r2SCAN+U predicts that NiAgF<sub>3</sub> (Pnma, orthorhombic) has an isochoric molar heat capacity at 50 K of 30.0 J/(mol K), an isochoric molar heat capacity at 100 K of 63.5 J/(mol K), an isochoric molar heat capacity at 200 K of 98.0 J/(mol K), an isochoric molar heat capacity at 298 K of 110.5 J/(mol K), an isochoric molar heat capacity at 600 K of 121.0 J/(mol K) and an isochoric molar heat capacity at 1000 K of 123.5 J/(mol K).

r²SCAN predicts that RhNi<sub>4</sub>Hf (F-43m, cubic) has a ΔE<sub>hull</sub> of 11 meV atom⁻¹, an atomisation energy per atom of 5.46 eV per atom, a N(E<sub>F</sub>) of 0.83 per eV per atom, an unrenormalized Sommerfeld coefficient γ<sub>0</sub> of 11.70 mJ/(mol K²), a mass per unit volume of 11.48 g cm⁻³ and a formation enthalpy with spin-orbit coupling of -0.398 eV per atom.